Simulation summary

DFT-r2SCAN predicts that Ti$_{3}$Mn$_{8}$Ga (space group Cm, #8) has a d ln μ/d ln V of the magnetic moment μ of 1.96 and an incompressibility K of 70.9 GPa.
DFT-HSE06 gives Cs2AgSbCl6 double perovskite (space group Fm-3m) a calculated direct gap E$_{g}$^dir of 3.26 eV, a bandgap calculated with spin–orbit coupling (SOC) of 2.10 eV and a calculated lowest direct energy gap with spin–orbit effects of 3.16 eV.
PBEsol+DMFT predicts that Ti$_{4}$AlN$_{3}$ (space group P6$_{3}$/mmc, #194) has a highest long-lived on-site d-electron moment in the paramagnetic (PM) phase of 0.064 μ_B, a largest instantaneous d-shell magnetic moment of 1.537 μ_B and a quasiparticle mass enhancement 1/Z of 1.175.
SCAN+rVV10 gives Hf$_{3}$Sn$_{2}$Se$_{7}$Te$_{3}$ (space group P3m1, #156) a V/N of 27.4 Å^3/atom.
DFT-r2SCAN gives LaNi$_{2}$Cu (space group R$\bar{3}$m, #166) an unscreened Drude plasma energy of 3.37 eV, a lowest bare plasma energy over all polarisations of 2.74 eV, a lowest plasmon energy of 10.11 eV, a negative of the ratio of the real to the imaginary part of the permittivity at 633 nm of 0.14, a total solar absorptance of an opaque surface of 40 % and a light transmittance τ$_{v}$ of a 10 nm layer of 22 %.
r2SCAN+U and HSE06 predicts that MgTiO(BO$_{3}$) (space group P2$_{1}$/c, #14) has an optical permittivity ε$_{opt}$ of 3.36, an ionic part of the relative permittivity of 8.01, an optical refractive index of 1.83, a birefringence Δn of 0.056, a normal-incidence reflectivity from ε$_{∞}$ of 0.086 and an electronic polarizability of 7.29 Å³ per formula unit.
DFT-r2SCAN predicts that ZnSnF$_{4}$ (space group C2/c, #15) has an E$_{hull}$ of 64 meV/atom, a crystal binding energy relative to isolated atoms of 3.81 eV atom⁻¹, a crystal density of 5.12 g/cm^3 and a spin-orbit-corrected formation energy per atom of -2.428 eV atom⁻¹.
DFT-r2SCAN predicts that CoPd3 (space group P4/mmm) has a resistivity–mean free path product along the worst axis of 12.3 ×10⁻¹⁶ Ω m² and a transport spin polarization of 19 %.